## orthorhombic C10H8CdCl2N2 [Pban, no. 50], electrons as charge carriers
r2SCAN+SOC results
remark: The electrons are so heavy that they may hop rather than move in bands, which the calculation assumes
Seebeck coefficient at 900 K (doping 1e+18 per cm³): -755 μV/K
Seebeck coefficient at 900 K (doping 1e+19 per cm³): -557 μV/K
Seebeck coefficient at 900 K (doping 1e+20 per cm³): -358 μV/K
Seebeck coefficient at 900 K (doping 1e+21 per cm³): -151 μV/K

## IrAs3(110) grown on cubic CdS(110)
r2SCAN+rVV10 results
work of separation: 1.22 J/m²
shortest distance across: 2.39 Å
interface dipole: -0.703 eV

## TiS2 [I41/amd], Pd substituting for Ti, 1 in 8
PBEsol+DMFT results
largest lasting moment of a d shell in the paramagnet: 0.051 μB
largest instantaneous moment of a d shell: 1.401 μB

## Te3SeO8(001) on ZrMo2O8(001)
r2SCAN+rVV10 with HSE06 band edges results
valence offset (film less substrate): 1.09 eV
conduction offset (film less substrate): 0.67 eV

## tetragonal magnesium manganese copper sulfide (MgMnCu2S4) [I-42m, no. 121], (100)-oriented surface, slab thickness = 5.3 Å
PBEsol results
magnetic moment: 0.38 μB/atom

## rhombohedral Mg2Pd2Zn15 intermetallic [R-3m, no. 166]
r2SCAN results
interband ε2 (0.5 eV): 132
interband ε2 (0.75 eV): 108
interband ε2 (1 eV): 72
interband ε2 (1.25 eV): 59
interband ε2 (1.5 eV): 46
interband ε2 (2 eV): 26

## monoclinic magnesium nickel oxide (Mg2Ni3O8) [C2/m, no. 12]
r2SCAN+U results
energy above hull: 74 meV/atom
density: 4.68 g/cm³

## rhombohedral lanthanum ytterbium tin oxide (La2YbSnO6) [R-3, no. 148]
r2SCAN results
electron density of states mass: 0.49 m_e
effective density of conduction states at 300 K: 8.7e+18 per cm³
distance to the next conduction band: 0.37 eV
distance to the next valence band: 0.02 eV

## tetragonal yttrium rhodium silicide (YRh2Si2) [I4/mmm, no. 139]
r2SCAN results
field gradient Vzz (Y): -3.24 ×10²¹ V/m²
field gradient's asymmetry (Y): 0.00
field gradient Vzz (Rh): -1.71 ×10²¹ V/m²
field gradient's asymmetry (Rh): 0.00
field gradient Vzz (Si): 0.79 ×10²¹ V/m²
field gradient's asymmetry (Si): 0.00

## monoclinic CoGeLaSi [P2_1/m, no. 11]
r2SCAN results
field gradient Vzz (Si): 1.21 ×10²¹ V/m²
field gradient's asymmetry (Si): 0.16

## monoclinic Cs2CuO6Se2 [C2/m, no. 12]
r2SCAN results
energy above hull: 53 meV/atom
cohesive energy: 3.69 eV/atom
density: 4.12 g/cm³

## CaCoSb2 [P4/nmm], at 6 GPa
PBEsol results
remark: doubtful: differences from other cells or methods may come from unequal k-meshes, smearings or other settings
magnetocrystalline anisotropy (positive for an easy axis): 0.012 meV/atom
magnetocrystalline anisotropy per volume (positive for an easy axis): 0.097 MJ/m³

## rhombohedral GePt2SnTi2 [R3m, no. 160]
rSCAN results
electron effective mass: 0.60 m_e

## hexagonal La3RhPt2Sn3 intermetallic [P-62m, no. 189]
r2SCAN results
volume: 23.6 Å³/atom

## Rb6MgO4 [P63mc]
r2SCAN results
mean Bader basin volume (Rb): 25.0 Å³
mean Bader basin volume (Mg): 5.4 Å³
mean Bader basin volume (O): 19.9 Å³

## MgS(100) on TlBiS2(10-11), lattice match 2
r2SCAN+rVV10 with HSE06 band edges results
valence offset (film less substrate): -0.811 eV
conduction offset (film less substrate): 2.63 eV

## Ca3WO6(10-1) grown on SrF2(110)
r2SCAN+rVV10 results
work of separation: 1.24 J/m²
shortest distance across: 2.21 Å
interface dipole: 1.22 eV

## SrWNiAs2 [I-4m2]
MACE-MPA-0 (machine-learned potential) results
remark: without LO-TO splitting
highest zone-center phonon: 191 cm-1

## Mg4B6O13 [I-43m]
HSE06 results
calculated band gap: 6.76 eV

## UP2S6 [P42/m], at 600 K
r2SCAN+rVV10 results
lattice thermal conductivity: 1.1 W/(m K)
isotopically pure lattice thermal conductivity: 1.1 W/(m K)
lattice thermal conductivity in 100 nm grains: 0.82 W/(m K)
lattice thermal diffusivity: 0.70 mm²/s
isochoric heat capacity: 1.56 MJ/(m³ K)
heat capacity weighted anharmonic linewidth percent of frequency: 4.7

## tetragonal AlLiSe4Si [I-4, no. 82]
PET-OMat-S (machine-learned potential) results
lowest optical phonon at the zone centre (negative if imaginary): 72.33 cm⁻¹

## monoclinic titanium sulfide (TiS3) [P2_1/m, no. 11], O on the S site, at (0.74, 0.25, 0.45), Wyckoff 2e, for the growth condition that minimizes the defect's E_f
r2SCAN+rVV10 with HSE06 band edges results
formation energy with Fermi level at valence band top (charge 0): 1.28 eV

## Sr2VWO6 [C2/m]
r2SCAN+U results
quadrupole coupling size (V): 7.47 MHz
highest NQR line (V): 1.59 MHz
field gradient Vzz (W): -3.08 ×10²¹ V/m²
field gradient's asymmetry (W): 0.76

## monoclinic Au3In2Sn2 intermetallic [C2/m, no. 12]
r2SCAN results
unscreened plasma energy of free electrons: 6.61 eV
least unscreened plasma energy over polarisations: 5.22 eV
lowest plasmon: 11.50 eV
plasmonic quality −ε1/ε2 at 633 nm: 0.62
sunlight absorbed by an opaque piece: 24 %
daylight through a 10 nm film: 16 %